Calculated properties

Task: estimate the r²SCAN result for CsAu(IO₃)₄ [#1].
Answer: volume of the conventional unit cell 324.4 Å³ and number of atoms in the cell 18

Q: What does HSE give for BaPtAl₃ [#107]?
A: The volume of the unit cell (Z = 2) is 221.7 Å³.

Task: estimate the MACE-MPA-0 (machine-learned potential) result for TaIrRhZn [#44].
Answer: unit cell volume 119.4 Å³ and number of atoms in the cell 8

Task: estimate the GGA-PBEsol result for UNiP2 [P4/nmm].
Answer: cell volume V 122.3 Å³ and number of atoms in the cell 8

Q: What does PET-OMat-S (machine-learned potential) give for Ag₂CdGeS₂Se₂ [#42]?
A: The unit cell volume (32 atoms) is 812.8 Å³.

Q: What does r²SCAN give for KBiHf₂O₆ [#225]?
A: The unit-cell volume is 548.5 Å³ and the number of atoms in the cell is 40.

Task: estimate the r²SCAN result for ScZr₅Ga₃ [#193].
Answer: volume of the unit cell 360.0 Å³ and number of atoms in the cell 18

Task: estimate the SevenNet-l3i5 (machine-learned potential) result for ZnMn₂S₄ [#227].
Answer: unit cell volume (56 atoms) 940.9 Å³

Q: What does MACE-MPA-0 (machine-learned potential) give for Sc₆RuTe₂ [#189]?
A: The cell volume V is 201.9 Å³ and the number of formula units Z is 1.

Task: estimate the GGA-PBE result for InLuO₃ [#156].
Answer: volume of the conventional unit cell 63.88 Å³ and number of formula units Z 1

Q: What does r²SCAN give for Ge₁₁RuSi₁₂O₄₈ [#5]?
A: The unit-cell volume is 1884 Å³, the number of formula units Z is 2 and the volume per atom is 13.08 Å³.

Q: What does r²SCAN give for Ca₂BiIrO₆ [#148]?
A: The volume of the conventional unit cell (hexagonal axes, Z = 3) is 405.6 Å³.

Q: What does PET-OMAD-S (machine-learned potential) give for ZnS [#152] (remark: doubtful)?
A: The unit cell volume is 94.76 Å³ and the number of formula units Z is 3.

Q: What does HSE give for Cs₂MgBr₄ [#139]?
A: The unit cell volume is 526.5 Å³ and the number of formula units Z is 2.

Task: estimate the r2SCAN+rVV10 result for CdF₂·H₂O [#4].
Answer: cell volume (Z = 4) 248.6 Å³

Task: estimate the PET-MAD-S 1.6 (machine-learned potential) result for WMoN2 [P3m1].
Answer: unit cell volume 47.36 Å³ and number of atoms in the cell 4

Q: What does r²SCAN give for CsKRb₂Mg₄P₄ [#107]?
A: The unit cell volume is 649.5 Å³, the number of formula units Z is 2 and the volume per atom is 27.06 Å³.

Q: What does TM give for purple plague (AuAl₂)?
A: The volume of the conventional unit cell (12 atoms) is 214.6 Å³.

Q: What does GGA-PBEsol give for HfZr₂NbN₄ [#160]?
A: The volume of the conventional unit cell (hexagonal axes) is 272.7 Å³ and the number of formula units Z is 3.

Task: estimate the GGA-PBEsol result for CuSb₂ [#58].
Answer: unit cell volume (6 atoms) 134.7 Å³

Task: estimate the r²SCAN result for Ti₃PdZn₂ [#99].
Answer: unit cell volume 92.58 Å³ and number of atoms in the cell 6

Task: estimate the rev-vdW-DF2 result for GaAlTeSe₂ [#9].
Answer: unit cell volume (Z = 4) 540.6 Å³

Task: estimate the HSE result for zinc-blende TiC [F-43m].
Answer: unit-cell volume (8 atoms) 103.7 Å³

Q: What does GGA-PBE give for CoAlCr₂O₆ [#146]?
A: The cell volume V (hexagonal axes, Z = 3) is 276.6 Å³.